DFT results

Within r2SCAN, MnSc2Se4 (#12) is found to have an energy above hull of 15 meV/atom, a cohesive energy of 4.72 eV/atom and a density of 4.74 g/cm³.
Within r2SCAN+rVV10, NH4PO2N2H4 (#14) is found to have an energy above hull of 0.0 meV/atom, a cohesive energy of 3.85 eV/atom and a density of 1.60 g/cm³.
Within r2SCAN, SrCaFe2As2F2 (P4mm) is found to have an energy above hull of 4 meV/atom, a cohesive energy of 4.60 eV/atom and a density of 5.10 g/cm³.
Within r2SCAN, Rb2O2 (#64) is found to have an energy above hull of 0.0 meV/atom, a cohesive energy of 2.92 eV/atom and a density of 3.82 g/cm³. In experiments on Rb2O2 (Immm), the density is 3.8 g/cm³.
Within r2SCAN+U, Na5Fe2(CO3)2(PO4)2 (Pm) is found to have an energy above hull of 7 meV/atom and a density of 2.96 g/cm³.
Within r2SCAN+rVV10, C4H7N7O4 (#2) is found to have an energy above hull of 484 meV/atom, a cohesive energy of 4.31 eV/atom and a density of 1.79 g/cm³.
SrTcO3 (#74) was studied in r2SCAN, where its energy above hull equals 0.0 meV/atom, its cohesive energy equals 5.74 eV/atom and its density equals 6.27 g/cm³.
Within r2SCAN, CsKGeF6 (#149) is found to have an energy above hull of 52 meV/atom, a cohesive energy of 4.14 eV/atom and a density of 3.13 g/cm³.
Within r2SCAN+rVV10, K2FeVS4 (#70) is found to have an energy above hull of 0.0 meV/atom, a cohesive energy of 4.24 eV/atom and a density of 2.66 g/cm³.
Within r2SCAN, CsPtCuH6 (#149) is found to have an energy above hull of 58 meV/atom, a cohesive energy of 2.90 eV/atom, a density of 5.37 g/cm³ and a formation energy with spin-orbit coupling of -0.209 eV/atom.
Within r2SCAN+rVV10, LiBaSb (#194) is found to have an energy above hull of 0.0 meV/atom, a cohesive energy of 3.36 eV/atom, a density of 4.66 g/cm³ and a formation energy with spin-orbit coupling of -1.149 eV/atom.
Y3SeBr7 (#156) was studied in r2SCAN+rVV10, where its energy above hull equals 26 meV/atom, its cohesive energy equals 4.49 eV/atom and its density equals 4.14 g/cm³.
Within r2SCAN+U, CsLiUCl5 (C2/c) is found to have an energy above hull of 41 meV/atom and a density of 3.34 g/cm³.
Within r2SCAN+U, YBi3Cr4O12 (#6) is found to have an energy above hull of 19 meV/atom, a density of 8.06 g/cm³ and a formation energy with spin-orbit coupling of -2.118 eV/atom.
CsUH2Cl8 (P-1) was studied in r2SCAN+rVV10, where its energy above hull equals 0.0 meV/atom, its cohesive energy equals 3.49 eV/atom, its density equals 3.42 g/cm³ and its formation energy with spin-orbit coupling equals -1.674 eV/atom.
Ag3TaI2F6 (C2/m) was studied in r2SCAN, where its energy above hull equals 2 meV/atom, its cohesive energy equals 4.11 eV/atom, its density equals 5.70 g/cm³ and its formation energy with spin-orbit coupling equals -2.071 eV/atom.
Na3Sr2YbSb2As (#38) was studied in r2SCAN+rVV10, where its energy above hull equals 61 meV/atom, its cohesive energy equals 3.01 eV/atom, its density equals 4.73 g/cm³ and its formation energy with spin-orbit coupling equals -0.982 eV/atom.
AgBiO2 (#11) was studied in r2SCAN+rVV10, where its energy above hull equals 26 meV/atom, its cohesive energy equals 3.73 eV/atom, its density equals 8.34 g/cm³ and its formation energy with spin-orbit coupling equals -0.772 eV/atom.
Within r2SCAN, Rb3MnH8 (P63mc) is found to have an energy above hull of 35 meV/atom, a cohesive energy of 2.18 eV/atom and a density of 2.81 g/cm³.
C10H10AgN3O5 (#2) was studied in r2SCAN+rVV10, where its energy above hull equals 372 meV/atom, its cohesive energy equals 4.78 eV/atom and its density equals 2.12 g/cm³.
triclinic NiV2O6 was studied in r2SCAN+U, where its energy above hull equals 0.0 meV/atom and its density equals 4.36 g/cm³.
NiSbAsO6 (#163) was studied in r2SCAN+U, where its energy above hull equals 63 meV/atom, its density equals 6.13 g/cm³ and its formation energy with spin-orbit coupling equals -1.449 eV/atom.
Within r2SCAN+rVV10, TlAgTiBr6 (#149) is found to have an energy above hull of 66 meV/atom, a cohesive energy of 3.16 eV/atom, a density of 4.89 g/cm³ and a formation energy with spin-orbit coupling of -0.987 eV/atom.
Within r2SCAN+rVV10, KPbAsCl6 (#149) is found to have an energy above hull of 86 meV/atom, a cohesive energy of 2.99 eV/atom, a density of 3.23 g/cm³ and a formation energy with spin-orbit coupling of -1.287 eV/atom.
Rb3La2YO6 (#12) was studied in r2SCAN, where its energy above hull equals 8 meV/atom, its cohesive energy equals 5.47 eV/atom and its density equals 5.28 g/cm³.
C18H20N4O8 (#2) was studied in r2SCAN+rVV10, where its energy above hull equals 185 meV/atom, its cohesive energy equals 4.95 eV/atom and its density equals 1.55 g/cm³.
CsAcSeS (#160) was studied in r2SCAN+rVV10, where its energy above hull equals 28 meV/atom, its cohesive energy equals 4.72 eV/atom, its density equals 5.37 g/cm³ and its formation energy with spin-orbit coupling equals -2.118 eV/atom.
CaPbCrCl6 (#9) was studied in r2SCAN+U+rVV10, where its energy above hull equals 43 meV/atom, its density equals 3.51 g/cm³ and its formation energy with spin-orbit coupling equals -1.746 eV/atom.
Within r2SCAN, BaRhTeO6 (#149) is found to have an energy above hull of 7 meV/atom, a cohesive energy of 4.59 eV/atom, a density of 5.58 g/cm³ and a formation energy with spin-orbit coupling of -1.605 eV/atom.
Ag2Ge3Br8 (#12) was studied in r2SCAN+rVV10, where its energy above hull equals 20 meV/atom, its cohesive energy equals 2.84 eV/atom and its density equals 4.94 g/cm³.
RbWAsO6 (#149) was studied in r2SCAN, where its energy above hull equals 85 meV/atom, its cohesive energy equals 5.07 eV/atom, its density equals 5.21 g/cm³ and its formation energy with spin-orbit coupling equals -1.883 eV/atom.
Within r2SCAN, K4HgNp3O12 (#229) is found to have an energy above hull of 7 meV/atom, a cohesive energy of 5.13 eV/atom, a density of 6.71 g/cm³ and a formation energy with spin-orbit coupling of -2.612 eV/atom.